DFT results

We ran DFT (r2SCAN) on intermetallic CuAuSn (space group F-43m) and found that its cell volume V (Z = 4) is 227.3 Å³ and its volume per atom is 18.94 Å³.

When AgZnGaTe₃ (silver zinc gallium telluride) (space group Cm) is calculated with r2SCAN+rVV10, the cell volume V (Z = 2) is 353.9 Å³.

We ran DFT-PBEsol on intermetallic PtPd₂Al (space group Fmmm) and found that its unit-cell volume (32 atoms) is 460.3 Å³.

We ran DFT (LDA) on TaVO₅ (tantalum vanadium oxide) (space group P2/m) and found that its unit cell volume is 166.0 Å³ and its number of formula units Z is 2.

When Ta₂TiVO₈ (tantalum titanium vanadium oxide) (space group Cmmm) is calculated with HISS, the unit cell volume is 267.5 Å³, the number of atoms in the cell is 24 and the volume per atom is 11.14 Å³.

When WPtSe2Te2 (space group P3m1) is calculated with rev-vdW-DF2, the cell volume (Z = 1) is 144.9 Å³ and the volume per atom is 24.15 Å³.

When Ga₄S₃Se₃ (space group P2/m) is calculated with PBE+D3(BJ), the unit cell volume is 204.4 Å³, the number of formula units Z is 1 and the volume per atom is 20.44 Å³.

We ran vdW-DF3-opt2 on ZnGaAlSeS₂Te (space group P1) and found that its cell volume is 167.7 Å³ and its number of formula units Z is 1.

When Hf4VN4 (space group I4/m) is calculated with DFT-PBEsol, the unit-cell volume is 214.7 Å³ and the number of atoms in the cell is 18.

When CdZrO3 (space group R3c) is calculated with DFT (r2SCAN), the cell volume V (hexagonal axes, 30 atoms) is 389.7 Å³.

We ran r2SCANh on cadmium orthogermanate (space group C2/m) and found that its volume of the unit cell (14 atoms) is 161.5 Å³.

When Ni3Pd3InSn (space group Pm) is calculated with DFT-PBEsol, the volume of the conventional unit cell (Z = 1) is 113.3 Å³.

When actinium mononitride (space group Fm-3m) is calculated with DFT (r2SCAN), the unit cell volume is 169.6 Å³ and the number of atoms in the cell is 8.

When beta-iron tetraphosphide (space group C2/c) is calculated with SevenNet-0 (machine-learned potential), the unit cell volume is 587.0 Å³ and the number of formula units Z is 8.

We ran PBE+D3(BJ) on SrSnSe₃ (strontium tin selenide) (space group P6₃/mmc) and found that its volume of the unit cell (10 atoms) is 281.1 Å³.

We ran r2SCAN+rVV10 on Na₄GaBr₅ (sodium gallium bromide) (space group C2/m) and found that its conventional cell volume (Z = 2) is 532.8 Å³ and its volume per atom is 26.64 Å³.

We ran DFT (r2SCAN) on Ta₂GaN (tantalum gallium nitride) (space group P6₃/mmc) and found that its cell volume (8 atoms) is 108.9 Å³ and its volume per atom is 13.61 Å³.

When Cs2TeI6 (space group Fm-3m) is calculated with DFT-PBEsol, the unit cell volume (Z = 4) is 1560 Å³ and the volume per atom is 43.33 Å³.

We ran DFT-PBEsol on CuHg₂AlS₄ (copper mercury aluminum sulfide) (space group I-4) and found that its cell volume V is 341.4 Å³ and its number of atoms in the cell is 16.

We ran r2SCAN+rVV10 on NaTaOCl4 (space group C2/m) and found that its conventional cell volume is 309.9 Å³ and its number of formula units Z is 2.

We ran MACE-MPA-0+D3(BJ) (machine-learned potential) on In₂AlGaP₃As (space group Cm) and found that its unit cell volume is 377.1 Å³ and its number of formula units Z is 2.

We ran PET-MAD-S 1.6 (machine-learned potential) on SnSiO₄ (space group P-42₁m) and found that its volume of the conventional unit cell is 117.9 Å³ and its number of formula units Z is 2.

We ran SevenNet-0 (machine-learned potential) on YAuSi (yttrium gold silicide) (space group P-6m2) and found that its volume of the conventional unit cell (3 atoms) is 63.04 Å³ and its volume per atom is 21.01 Å³.

We ran DFT (r2SCAN) on Mn₂TeI₂ (space group Cc) and found that its cell volume V is 619.8 Å³ and its number of formula units Z is 4.

We ran DFT (r2SCAN) on Sr₂BiOsO₆ (strontium bismuth osmium oxide) (space group C2/m) and found that its cell volume (Z = 2) is 289.2 Å³.

We ran BEEF-vdW on double perovskite lanthanum magnesium titanate and found that its unit cell volume (20 atoms) is 252.6 Å³.

When NaLi2(N3)3 (space group R-3c) is calculated with DFT (r2SCAN), the unit cell volume (hexagonal axes, Z = 6) is 862.6 Å³.

When Cu₈SeO₃ (space group F-43m) is calculated with r2SCAN0, the conventional cell volume (48 atoms) is 733.1 Å³ and the volume per atom is 15.27 Å³.

We ran SevenNet-l3i5 (machine-learned potential) on intermetallic TaTi₂MoCo₂ (space group Fmm2) and found that its volume of the conventional unit cell is 350.7 Å³ and its number of atoms in the cell is 24.

We ran hybrid DFT (HSE06) on Cd3S2Se (space group Immm) and found that its volume of the conventional unit cell is 254.1 Å³, its number of formula units Z is 2 and its volume per atom is 21.17 Å³.

We ran r2SCAN+D3(BJ)-ATM on YScCu₂O₂Se₂ (space group P4mm) and found that its volume of the conventional unit cell is 123.0 Å³ and its number of atoms in the cell is 8.

We ran HSE06+D3 on vacancy-ordered double perovskite potassium hexabromopalladate and found that its unit cell volume is 1031 Å³ and its number of formula units Z is 4.